Crystal & Space group & Method & Result & expt. \\
\hline
monazite-type PbSeO4 & - & r²SCAN & energy above the convex hull 0.0 meV atom⁻¹; cohesive energy per atom 3.83 eV atom⁻¹; calculated density 6.42 g cm⁻³; ΔE_f with SOC -0.978 eV atom⁻¹ & density 6.37 g/cm³ (293 K), formation enthalpy -609.2 kJ/mol (298 K) \\
C11H8CdClN3S & P-1 & r2SCAN+rVV10 & energy above the convex hull 235 meV atom⁻¹; cohesive energy per atom 5.02 eV atom⁻¹; calculated density 2.07 g cm⁻³ & - \\
I6 Nb1 Sn1 & C2/m & r2SCAN+rVV10 & energy above the convex hull 59 meV atom⁻¹; cohesive energy per atom 2.87 eV atom⁻¹; calculated density 4.85 g cm⁻³; ΔE_f with SOC -0.482 eV atom⁻¹ & - \\
CaNiSi4O10 & P2 & r2SCAN+U & energy above the convex hull 59 meV atom⁻¹; calculated density 3.02 g cm⁻³ & - \\
Ag1 Be1 O4 P1 & I-4 & r²SCAN & energy above the convex hull 32 meV atom⁻¹; cohesive energy per atom 5.21 eV atom⁻¹; calculated density 4.24 g cm⁻³ & - \\
La2 O10 Rb1 Ta1 Ti2 & P4mm & r²SCAN & energy above the convex hull 24 meV atom⁻¹; cohesive energy per atom 6.77 eV atom⁻¹; calculated density 5.84 g cm⁻³; ΔE_f with SOC -3.373 eV atom⁻¹ & - \\
F8 Hg2 K1 Pd1 & P-1 & r²SCAN & energy above the convex hull 59 meV atom⁻¹; cohesive energy per atom 2.88 eV atom⁻¹; calculated density 6.24 g cm⁻³; ΔE_f with SOC -1.795 eV atom⁻¹ & - \\
Li2PaBr6 & P-31m & r2SCAN+rVV10 & energy above the convex hull 0.0 meV atom⁻¹; cohesive energy per atom 3.83 eV atom⁻¹; calculated density 4.66 g cm⁻³; ΔE_f with SOC -1.717 eV atom⁻¹ & - \\
Br1 I5 Rb2 Th1 & I4mm & r2SCAN+rVV10 & energy above the convex hull 33 meV atom⁻¹; cohesive energy per atom 3.49 eV atom⁻¹; calculated density 4.59 g cm⁻³; ΔE_f with SOC -1.616 eV atom⁻¹ & - \\
AgNi2TeO6 & P1 & r2SCAN+U & energy above the convex hull 44 meV atom⁻¹; calculated density 6.59 g cm⁻³; ΔE_f with SOC -0.993 eV atom⁻¹ & - \\
Bi1 Mo2 O8 Rb1 & P21/c & r²SCAN & energy above the convex hull 0.0 meV atom⁻¹; cohesive energy per atom 5.14 eV atom⁻¹; calculated density 5.48 g cm⁻³; ΔE_f with SOC -2.010 eV atom⁻¹ & - \\
Rb2Cu3PdF12 & R-3m & r2SCAN+U & energy above the convex hull 17 meV atom⁻¹; calculated density 4.14 g cm⁻³ & - \\